Computed values

Calculations on Sr2La2FeTi3SiN7 (P21/m) (double counting: fixed, bands: pbesol, kelvin: 600) with PBEsol+DMFT at 600 K with a fixed double counting yield a magnetic ions' share of the states at the poorer edge of the gap by DMFT, taken as 0 if there is no gap or a wide band sets it of 0.00 %.

Calculations on Fe2Rh (Cmmm) with r2SCAN+DMFT at 600 K with a fixed double counting yield a magnetic ions' share of the states at the poorer edge of the gap by DMFT, taken as 0 if there is no gap or a wide band sets it of 0.00 % and a mean lasting moment of the Fe atoms by DMFT of 2.41 μB.

With PBEsol+DMFT at 600 K with a fixed double counting, we obtain for Co3Ni20B6 (Fm-3m) (double counting: fixed, bands: pbesol, kelvin: 600) a magnetic ions' share of the states at the poorer edge of the gap by DMFT, taken as 0 if there is no gap or a wide band sets it of 0.00 %.

Calculations on HfCrP (Pnma) (double counting: fixed, bands: r2scan, kelvin: 600) with r2SCAN+DMFT at 600 K with a fixed double counting yield a magnetic ions' share of the states at the poorer edge of the gap by DMFT, taken as 0 if there is no gap or a wide band sets it of 0.00 %.

Calculations on Fe3Pt4Cu (P4/mmm) with r2SCAN+DMFT at 600 K with a fixed double counting yield a magnetic ions' share of the states at the poorer edge of the gap by DMFT, taken as 0 if there is no gap or a wide band sets it of 0.00 %.

Calculations on Fe6PdCuAl8 (P4/mmm) (double counting: fixed, bands: r2scan, kelvin: 600) with r2SCAN+DMFT at 600 K with a fixed double counting yield a magnetic ions' share of the states at the poorer edge of the gap by DMFT, taken as 0 if there is no gap or a wide band sets it of 0.00 %.

With PBEsol+DMFT at 600 K with a fixed double counting, we obtain for HfMoFe4Ga2 (P4/mmm) (double counting: fixed, bands: pbesol, kelvin: 600) a magnetic ions' share of the states at the poorer edge of the gap by DMFT, taken as 0 if there is no gap or a wide band sets it of 0.00 %.

With PBEsol+DMFT at 600 K, we obtain for rutile RuO2 (double counting: following, bands: pbesol, kelvin: 600) a magnetic ions' share of the states at the poorer edge of the gap by DMFT, taken as 0 if there is no gap or a wide band sets it of 0.00 % and a quasiparticle weight by DMFT of 0.58.